First-principles data

Formula; Symmetry; System; measured; Method; Remark; Result
Nb3 Rh1 V2; No. 65; -; -; r2SCAN; -; "Nb–V nearest-neighbor distance 2.69 angstrom; Nb–Rh nearest-neighbor distance 2.74 angstrom"
ZrNb2Sb; Cmcm; -; -; r2SCAN; -; ρλ product along the least favorable axis 34.4 ×10⁻¹⁶ Ω m²
TiW3P4; Pm; -; -; r2SCAN; -; "Ti–P nearest-neighbor distance 2.42 angstrom; W–P nearest-neighbor distance 2.42 angstrom"
Ni1 Pt2 Sn4; No. 166; -; -; r2SCAN; -; "Im ε_inter at ħω = 3 eV 15; Im ε_inter at ħω = 5 eV 8.2"
Sr4CaO5; I4/m; Li on Ca's site, in the growth that favours it most; -; r²SCAN with HSE06 band edges; further charges may be stable; formation energy ΔEf with the Fermi level at the center of the bandgap 0.06 eV
ε-Cu3Sn; Cmcm; at 300 K; -; r2SCAN; -; "median mean free path Λ of thermal energy carriers 6.5 nm; median group velocity of heat-carrying phonons 1.9 km/s; thermal-conductivity-weighted median phonon lifetime 3.3 ps"
As1 Na1 O5 Ti1; No. 14; -; -; r²SCAN + SOC; -; "spin splitting ΔEVB 0.00 meV; linear spin-splitting coefficient for holes 0.00 eV Å; spin-orbit-induced spin splitting in the conduction band 0.00 meV; conduction-band spin-splitting coefficient α 0.00 eV Å"
As1 Bi2 Sb1 Y4; No. 10; -; -; r²SCAN+rVV10; metallic, and in good metals electrons carry most of the heat; "Pugh's ratio B/G 1.60; P-wave velocity VP 4.20 km/s; vt 2.45 km/s; mean sound velocity vm 2.72 km/s; ΘD 264 K; minimal lattice thermal conductivity (k_min) 0.54 W m⁻¹ K⁻¹"
GaVO₄ (gallium vanadate); No. 12; Sm_Ga, in the growth that favours it most; -; r²SCAN with HSE06 band edges; further charges may be stable; formation energy ΔEf with the Fermi level at the center of the bandgap 3.13 eV
BaZrO₃ (BZO); No. 140; -; BaZrO3 (perovskite, Pm-3m): static permittivity 40 (ceramic); PBEsol; -; static εr 53.7
Al1 In1 S5 Sr2; No. 36; mobile electrons; -; r²SCAN + SOC; -; "300 K Seebeck coefficient when doped to 1e+18 carriers per cubic centimeter -390 μV/K; 300 K Seebeck coefficient when doped to 1e+19 carriers per cubic centimeter -205 μV/K; 300 K Seebeck coefficient when doped to 1e+20 carriers per cubic centimeter -108 μV/K; 300 K Seebeck coefficient when doped to 1e+21 carriers per cubic centimeter -50 μV/K"
Ac1 Bi1 O6 Sn1; No. 163; -; -; r2SCAN; -; "effective hole mass parallel to the ab plane 2.5 m_e; hole effective mass along c 3.1 m_e"
In1 Pu2 Te6 Tl3; No. 12; -; -; r²SCAN+rVV10; -; "electric field gradient (EFG) Vzz at indium nuclei 3.92 ×10²¹ V/m²; In quadrupolar asymmetry parameter ηQ 0.25; magnitude of the In quadrupole coupling constant 73.3 MHz; highest In NQR frequency 12.1 MHz"
Cu4 In1; No. 74; -; -; r2SCAN; -; "free-carrier plasma frequency 7.44 eV; √⟨v_F²⟩ 9.78 ×10⁵ m/s; ρ0 × λ 9.09 ×10⁻¹⁶ Ω m²; lowest Drude plasma frequency 6.56 eV; largest principal plasma frequency 8.05 eV; ρ0λ along the best axis 8.20 ×10⁻¹⁶ Ω m²"
Re4 S5 Se3; No. 156; on the lattice of W4S5Se3; -; r²SCAN+D3(BJ); doubtful: the cell isn't fully relaxed; net magnetization 0.26 μB/atom
LuPdSn; P31m; Sc substituting for Lu, 1 in 9; -; BEEF-vdW; doubtful: it includes the strain energy of another functional's geometry; energy of substitution 0.16 eV
F1 Fe1 O3 Se1; No. 14; -; -; r²SCAN+U; -; "m*_DOS (electrons) 21 m_e; effective density of states in the conduction band at 300 K 2.4e+21 cm⁻³; splitting between the lowest CB and the next like-spin CB 0.00 eV; hole mass 11 m_e; effective hole mass for density of states calculations 15 m_e; effective valence band density of states (300 K) 1.4e+21 cm⁻³"
B2 lead(II) selenide; -; (211)-oriented surface, PbSe termination above PbSe; -; r²SCAN+rVV10; -; "displacement of surface lead atoms away from the middle of the slab -0.24 angstrom; displacement of surface selenium atoms away from the middle of the slab 0.18 angstrom"
Cu3PSe4; P-43m; -; -; PET-OMAD-S (machine-learned potential); -; "longitudinal wave speed cL in a polycrystal 4.445 km/s; speed of sound (shear waves, polycrystal) 2.234 km/s; Debye temperature from elastic constants 274.7 K"
Cu1 Ge4 Ho2 O12; No. 2; -; -; r2SCAN; -; "max. phonon frequency 906 cm⁻¹; maximum longitudinal phonon frequency at the Gamma point 901 cm⁻¹; mean phonon frequency 386 cm⁻¹; Debye temperature from the first moment of the phonon density of states 741 K; width of the largest phonon bandgap 156 cm⁻¹; ZPVE 71.8 meV per atom"
Al3 Cd2 In1 O8; No. 166; -; -; mBEEF; -; calculated energy band gap 2.64 eV
zircon-type dysprosium arsenate; -; -; -; HSE06; -; net magnetization 0.83 μB/atom
Ru1 Ta14 Ti1; No. 65; -; -; r2SCAN; -; "Fermi-level density of states g(EF) in the presence of SOC 1.12 per eV per atom; cohesive energy including spin-orbit coupling 7.31 eV/atom"
Y₂(CO₃)₃ (yttrium(III) carbonate); No. 199; Co_Y; -; r²SCAN with HSE06 band edges; further charges may be stable; "zero-phonon line (ZPL) for electron capture at q = +1 5.82 eV; dFC (electron capture, initial charge state +1) 0.93 eV; peak emission energy Eem for electron capture at charge +1 (if radiative) 4.90 eV; spectral width of the emission at T = 300 K (e⁻ capture, initial q = +1) 0.72 eV"
Sr (0001) on Si (111); -; -; -; r²SCAN+rVV10; -; minimum distance across the interface d_min 3.01 angstrom
Ba1 Ni2 O7 Sn2; No. 139; -; -; LDA; not the ground state; net magnetization 0.24 μB/atom
Br4 Sn1 Sr1; No. 12; -; -; HSE06; -; calculated band gap energy Eg of the free-standing monolayer 3.45 eV
a-Si₃₃.₃₃O₆₆.₆₇; -; Brᵢ, mean over sites; -; HSE06; "this method missed its lab check; a learned potential made the glass; HSE06 spreads holes too much in silica; often inside a band"; "vertical level position in the gap measured from EV, charge change 0 to +1 -0.11 eV; energy separation from the vertical 0 → +1 level up to the conduction band edge 7.59 eV"
Li₂O₂ (lithium peroxide); No. 189; -; -; r2SCAN; -; "occupation n_2p per O atom 4.7; barycentre of the filled part of the O 2p band referenced to the valence band edge Ev -3.62 eV"
Au3 La1 Sr1; No. 63; -; -; r2SCAN; -; "Sr 4d partial density of states at the Fermi level per eV per Sr atom 0.42; La 5d partial density of states at the Fermi level per eV per La atom 0.99; La 4f partial density of states at the Fermi level per eV per La atom 0.092; Au 5d partial density of states at the Fermi level per eV per Au atom 0.047"
ZnAl₂O₄ (100) with an InGaN₂ (100) [wurtzite (11-20)] overlayer; -; -; -; r²SCAN+rVV10 with HSE06 band edges; -; "valence band offset Ev(InGaN₂) − Ev(ZnAl₂O₄) 1.75 eV; conduction band offset Ec(InGaN₂) − Ec(ZnAl₂O₄) -2.69 eV"
Al20 Ca1 V2; No. 227; -; -; r2SCAN; -; "modulus of rigidity 66.3 GPa; tensile modulus 162 GPa; transverse contraction ratio 0.22; mass density 3.01 g cm⁻³; bulk modulus −V(∂P/∂V) 96.6 GPa; universal elastic anisotropy index 0.05"